We ran optPBE-vdW on MgPt3O8 (R-3m, No. 166) and found that its calculated widest gap in the density of states around E_F is 1.286 eV and its calculated gap between the highest occupied and lowest unoccupied levels is 0.031 eV.
We ran HSE06 on Ca4MnTe5 (I-4, No. 82) and found that its calculated smallest direct band-gap energy E_g,dir is 3.43 eV and its calculated E_g (with SOC) is 3.19 eV.
When Cs2RuTe3O12 (R-3m, No. 166) is calculated with r2SCAN, the average partial charge on cesium by Bader partitioning is 0.91 e, the average partial charge on ruthenium by Bader partitioning is 2.01 e, the average partial charge on tellurium by Bader partitioning is 3.44 e and the average partial charge on oxygen by Bader partitioning is -1.18 e.
We ran r2SCAN+rVV10 on C14H14Cl2CuN2O (P21, No. 4) and found that its average electron effective mass is 17.00 m_0.
When K3MgCd2Cl9 (P-3m1, No. 164) is calculated with r2SCAN+rVV10, the average electron effective mass is 0.33 m_0.
When SrNi6Al12 (R-3m, No. 166) is calculated with r2SCAN, the ε_2^inter(0.5 eV) is 79, the ε_2^inter(0.75 eV) is 54, the ε_2^inter(1 eV) is 38, the ε_2^inter(1.25 eV) is 36, the ε_2^inter(1.5 eV) is 35 and the ε_2^inter(2 eV) is 27.
When RhIrCuGe (F-43m, No. 216) is calculated with r2SCAN, the ε_2^inter(3 eV) is 10 and the ε_2^inter(5 eV) is 6.8.
We ran r2SCAN shifted to the HSE06 gap on CuZrS3 (P21/m, No. 11) and found that its refractive index n (λ → ∞) is 3.84, its high-frequency relative permittivity is 14.8, its refractive index at a wavelength of 589 nm is 3.03, its Δn (long-wavelength limit) is 0.760, its birefringence Δn at 589 nm is 1.038 and its direct absorption edge (α = 1 μm⁻¹) is 1.11 eV.
We ran r2SCAN+rVV10 on Cs3Re2NCl10 (I4/mmm, No. 139) and found that its average volume per atom is 29.5 Å^3/atom.
When Cu6InO8 (Fm-3m, No. 225) is calculated with r2SCAN, the average volume per atom is 12.7 Å^3/atom.
We ran HSE06 on K3Dy2TmO6 (C2/m, No. 12) (remark: 4f levels left out) and found that its calculated electronic band gap is 5.58 eV.
We ran r2SCAN shifted to the HSE06 gap on Ca4ZrTi3Ge4O20 (P-1) and found that its direct absorption edge (α = 1 μm⁻¹) is 4.82 eV, its calculated excess of the optical onset over the energy gap is 0.18 eV, its direct absorption edge (α = 10 μm⁻¹) is 5.06 eV, its direct absorption coefficient at 589 nm is 0.00 per μm and its maximum theoretical PV efficiency for a 0.5-micrometer-thick absorber (direct absorption only) is 0.0 %.
When ZnBeSe2 (Pmc21, No. 26) is calculated with r2SCAN, the bulk modulus B_0 is 72 GPa.
We ran r2SCAN shifted to the HSE06 gap on K3InSi2O7 (P63/mmc, No. 194) and found that its refractive index n (λ → ∞) is 1.61, its high-frequency relative permittivity is 2.59, its refractive index at a wavelength of 589 nm is 1.62, its Δn (long-wavelength limit) is 0.012, its birefringence Δn at 589 nm is 0.013 and its ν_d is 63.
We ran r2SCAN on Y2Cu2O2TeSe (P4mm, No. 99) and found that its static relative permittivity is 18.8.
We ran r2SCAN on Rb2W2O7 (P21/c, No. 14) and found that its electron density-of-states effective mass is 3.6 m_0, its effective conduction band density of states (300 K) is 1.7e+20 cm^-3, its energy separation between the two lowest conduction bands is 0.00 eV, its m_h is 2.7 m_0, its density of states effective mass of holes is 7.7 m_0 and its effective density of states in the valence band at 300 K is 5.4e+20 cm^-3.
We ran r2SCAN+rVV10 on a CuAl2(110)/SrBi2O4(100) stack and found that its minimum distance across the interface d_min is 1.82 Å and its interfacial dipole energy is 1.74 eV.
We ran r2SCAN on ZnRe2N4 (P63/mmc, No. 194) and found that its net magnetic moment μ is 0.00 μB per atom.
When CuHgPCl (P2/m) is calculated with r2SCAN+rVV10, the net magnetic moment μ is 0.00 μB per atom.
We ran PET-OMAD-S (machine-learned potential) on Ag3Zn (Pm-3m) (on the lattice of Ag3Hg) (remark: without LO-TO splitting) and found that its highest phonon wavenumber at q = 0 (without LO–TO splitting) is 140 cm-1.
When a missing Zn atom (v_{Zn}) in Zn7P10 (Fdd2, No. 43) (site 16b at 0.11 0.29 0.67) is calculated with r2SCAN with HSE06 band edges (remark: further charges may be stable), the E_ZPL (electron capture, initial charge -1) is 1.21 eV, the lattice relaxation energy for electron capture by the -1 charge state is 0.38 eV, the mean phonon energy of the q → q − 1 electron-capture transition with q = -1 is 18 meV, the lower limit of the Huang-Rhys parameter for electron capture at q = -1 is 20.9, the classical barrier for nonradiative electron capture in the -1 charge state is 0.45 eV and the emission maximum assuming radiative electron capture by a center of charge -1 is 0.83 eV.
When a Rh self-interstitial (Rh_{i}) in 3R-AgRhO2 is calculated with HSE06, the acceptor ionization energy (0/−1) is 1.16 eV and the trap depth E_c − E_t (0/−1) is 0.95 eV.
When Li3Mg4Ga (R-3m, No. 166) is calculated with r2SCAN+rVV10, the calculated electronic band gap is 0.00 eV.
When electrons in NaZnSiO3(OH) (P212121, No. 19) is calculated with HSE06+SOC, the peak thermoelectric power factor per relaxation time at 600 K is 7.8 ×10¹⁰ W/(m K² s) and the peak thermoelectric power factor per relaxation time at 900 K is 14 ×10¹⁰ W/(m K² s).
We ran r2SCAN on Hf2TiAs3 (P-3m1, No. 164) and found that its Hf 5d partial density of states at the Fermi level per eV per Hf atom is 0.54, its Ti 3d partial density of states at the Fermi level per eV per Ti atom is 1.03, its As 4s partial density of states at the Fermi level per eV per As atom is 0.008 and its As 4p partial density of states at the Fermi level per eV per As atom is 0.096.
We ran r2SCAN on TaV2Al4 (I4/mmm, No. 139) and found that its spectral reflectance R(λ) at 450 nm is 47 %, its spectral reflectance R(λ) at 550 nm is 53 %, its spectral reflectance R(λ) at 633 nm is 50 % and its spectral reflectance R(λ) at 650 nm is 50 %.
We ran r2SCAN+rVV10 on Rb2Na2TeSe (P4mm, No. 99) and found that its distance between the nearest sodium and selenium atoms is 2.96 Å, its distance between the nearest sodium and tellurium atoms is 3.09 Å, its distance between the nearest rubidium and selenium atoms is 3.50 Å and its distance between the nearest rubidium and tellurium atoms is 3.62 Å.
When La3Sb2Te (P-3m1) is calculated with r2SCAN+rVV10 (remark: metallic, and in good metals electrons carry most of the heat), the Wiedemann–Franz estimate of the electron thermal conductivity in r2SCAN at 300 K is 28 W/(m·K), the K/G is 1.79, the longitudinal elastic wave velocity (v_l) is 4.00 km s⁻¹, the shear-wave speed c_s is 2.26 km s⁻¹, the average sound velocity is 2.52 km s⁻¹, the Θ_D is 230 K and the minimum lattice thermal conductivity is 0.45 W/(m·K).
We ran r2SCAN on ScNi2Ga (P63/mmc, No. 194) and found that its ε_2^inter(3 eV) is 11 and its ε_2^inter(5 eV) is 6.2.
We ran r2SCAN+rVV10 on K2AuAsS4 (P21/m, No. 11) and found that its average volume per atom is 26.2 Å^3/atom.
We ran r2SCAN+rVV10 on Pbcm CaNb2O4(100) on P-4m2 AlGaAs2(100) [zincblende (110)] and found that its minimum distance across the interface d_min is 2.62 Å.
We ran r2SCAN on Ni2AuAl (P4/mmm, No. 123) and found that its bulk modulus B_0 is 190 GPa.